Compound; Symmetry; System; Theory; Remark; Result
Sn5Ga; Cmmm; Mössbauer signal from 119Sn nuclei; DFT-r2SCAN; -; mean isomer shift against CaSnO3 or SnO2 2.87 mm/s
NbScS4; C2/m; -; r²SCAN + SOC; The undoped crystal's own electrons and holes change the coefficient by 10 μV/K or more up to 10²⁰ per cm³ at 300 K, up to 10²⁰ at 600 K and up to 10²⁰ at 900 K, and the second set's often at heavier doping and lower temperature too. Those values, of which some even have their sign reversed, hang on the gap, and on giving electrons and holes the same relaxation time. r2SCAN usually makes a gap too narrow. HSE06 gives these bands a gap of 0.32 eV; "undoped Seebeck coefficient (300 K) -24 μV/K; undoped Seebeck coefficient (600 K) -23 μV/K; undoped Seebeck coefficient (900 K) -13 μV/K"
Pmmn Cu3Al(001) on R-3 Y6WO12(10-11); -; -; r²SCAN+rVV10; -; "shortest distance across 1.83 Å; interface dipole 3.32 eV"
orthorhombic Nb5B6(010)/hexagonal MgTe(10-10) junction; -; -; r²SCAN+rVV10; this method failed a lab check: work of separation; work of separation 1.48 J/m²
SnGe4S2Te3; Cm; -; SevenNet-0 (machine-learned potential); doubtful: it relaxed to a cell whose proportions differ from the given one's by over 8%; lowest optical phonon at the zone centre (negative if imaginary) 36.21 cm⁻¹
HgCu2SiSe4; I-42m; -3% biaxial strain in the (001) plane; DFT-r2SCAN; -; lowest optical phonon at the zone centre (negative if imaginary) 35.32 cm⁻¹
Hf2N; P4_2/mnm; -; DFT-PBEsol; -; volume 15 Å³ per atom
Ta(110)–PbI2 monolayer interface; -; -; r²SCAN+rVV10 with HSE06 band edges; "the sheet didn't stay whole; this method failed a lab check: a barrier's change between two contacts, against spectra"; hole barrier 1.632 eV
FeMnCaGe2; I-4m2; -; DFT-r2SCAN; -; "mean Bader basin volume (Ca) 13.6 Å³; mean Bader basin volume (Mn) 14.1 Å³; mean Bader basin volume (Fe) 15.0 Å³; mean Bader basin volume (Ge) 23.6 Å³"
Cs2ZnV3F12; R-3m; -; r²SCAN+U; -; "electrons per atom (filled shells, F 2p) 5.7; band centre from the Fermi level (filled shells, F 2p) -6.38 eV"
YLa3K4S8; R-3m; -; r²SCAN+rVV10 shifted to the HSE06 gap; -; "refractive index at long wavelengths 2.14; electronic permittivity 4.59; refractive index at 589 nm 2.24; birefringence at long wavelengths 0.112; birefringence at 589 nm 0.139; Abbe number 15"
Zr6ScN8; Fm-3m; -; DFT-r2SCAN; -; bulk modulus 239 GPa
amorphous As12Ge8S80; -; -; r²SCAN+rVV10; "a learned potential made the glass; this method failed its lab check; its conductivities tend to be low"; Allen-Feldman thermal conductivity (600 K) 0.161 W/(m K)
Li2Pb3PaS6; C2/m; -; DFT-r2SCAN; -; formation energy -1.2 eV per atom
Pt2Mg3Ca; C2/m; -; DFT-r2SCAN; -; "states at Fermi level with spin-orbit coupling 0.35 per eV per atom; cohesive energy with spin-orbit coupling 3.61 eV/atom"
Fr2SiSb2; Ibam; -; r²SCAN+rVV10; -; "energy above hull 39 meV/atom; density 5.46 g/cm³; formation energy with spin-orbit coupling -0.414 eV/atom"